First-principles data

- Rb3 Se1 Te3 V1 (R3m, no. 160): LDA hole eff. mass (directional harmonic avg.) 0.662 m0
- Fr1 Se2 Y1 (R-3m, no. 166): r2SCAN+D3(BJ)-ATM hole eff. mass (directional harmonic avg.) 0.494 m0
- Cs1 Hg1 Li1 S2 (I-4m2, no. 119): mTASK hole eff. mass (directional harmonic avg.) 1.201 m0
- As4 Ba8 S1 Se1 (F-43m, no. 216): HSE06 (remark: doubtful) hole eff. mass (directional harmonic avg.) 1.616 m0
- Al2 Rh1 S6 Sc1 (R-3, no. 148): r2SCAN+D3(BJ) hole eff. mass (directional harmonic avg.) 1.746 m0, highest zone-center phonon frequency of the computed cell 398.6 cm⁻¹
- Be1 Ca1 P4 Si1 Sn1 (I-4, no. 82): MGGAC (remark: doubtful) hole eff. mass (directional harmonic avg.) 0.686 m0
- Sr2SiO4 (Fddd): LDA (remark: doubtful) hole eff. mass (directional harmonic avg.) 1.991 m0
- Ga3Al2AsP4 (Imm2): LDA hole eff. mass (directional harmonic avg.) 0.239 m0
- CrPS3Te (C2/m), sheet, 2 layers: LDA (remark: doubtful) hole eff. mass (directional harmonic avg.) 2.226 m0
- Al5InP2As4 (P3m1): revTPSS hole eff. mass (directional harmonic avg.) 0.289 m0, median energy of optical transitions 4.465 eV
- As2 Ga6 In1 P5 (R3m, no. 160): r2SCAN+rVV10 hole eff. mass (directional harmonic avg.) 0.272 m0
- Al3 As2 B1 P2 (Pmm2, no. 25): LDA hole eff. mass (directional harmonic avg.) 0.294 m0, shear modulus (VRH average) 51.70 GPa, polycrystalline Young's modulus (Hill) 131.2 GPa, νH 0.268, empirical Vickers hardness estimate 7.806 GPa
- InAlBAs3 (Cm): r2SCAN hole eff. mass (directional harmonic avg.) 0.165 m0
- Au1 P1 Sr2 (Fm-3m, no. 225): mTASK hole eff. mass (directional harmonic avg.) 0.217 m0
- Ba1 Cl3 Cs1 (P4/mbm, no. 127): BEEF-vdW (remark: doubtful) hole eff. mass (directional harmonic avg.) 2.594 m0
- dimorphite (As4S3), ε_biax = +0.5% in the (001) plane: mBEEF hole eff. mass (directional harmonic avg.) 2.151 m0
- O9 Sr3 W2 (R-3m, no. 166): LDA (remark: doubtful) hole eff. mass (directional harmonic avg.) 1.361 m0
- Cd4ZnHgSe6 (P1): PBEsol (remark: doubtful: the gap is so narrow that the bands may be inverted) hole eff. mass (directional harmonic avg.) 0.084 m0
- Be1 Cd4 Mg1 Se2 Te4 (C2, no. 5): r2SCAN hole eff. mass (directional harmonic avg.) 0.292 m0, shear modulus (VRH average) 17.07 GPa, polycrystalline Young's modulus (Hill) 45.55 GPa, highest zone-center phonon frequency of the computed cell 406.8 cm⁻¹, BeCd2SeTe2–MgCd2SeTe2 mixing energy (Imm2 endmembers as reference) -9.937 meV/atom, νH 0.334
- Sr3Cu2Mg2P4 (P-3m1): PBEsol (remark: doubtful: the gap is so narrow that the bands may be inverted) hole eff. mass (directional harmonic avg.) 0.195 m0
- ferroelectric orthorhombic ZrO2: mBEEF hole eff. mass (directional harmonic avg.) 1.993 m0
- Li1 O2 Rb1 Zn1 (P3m1, no. 156): PBEsol hole eff. mass (directional harmonic avg.) 1.310 m0, shear modulus (VRH average) 42.63 GPa, polycrystalline Young's modulus (Hill) 107.1 GPa, c11 128.9 GPa, c12 46.06 GPa
- Ge1 Pb2 S1 Sn2 Te4 (Imm2, no. 44): PBEsol hole eff. mass (directional harmonic avg.) 0.084 m0
- Cd4 Hg1 S5 (I-4m2, no. 119): PBEsol hole eff. mass (directional harmonic avg.) 0.216 m0, shear modulus (VRH average) 17.27 GPa, polycrystalline Young's modulus (Hill) 47.37 GPa, c11 90.60 GPa, c12 38.61 GPa